{"formula": "Ti₂HfZr₃Ge₂P", "sg": "Amm2, no. 38", "xc": "PET-OMAD-S (machine-learned potential)", "volume of the unit cell (18 atoms) [Å³]": 318.0}
{"formula": "CdZnBe₄Se₆", "sg": "P1, no. 1", "xc": "r2SCAN", "cell volume [Å³]": 236.2, "number of formula units Z": 1}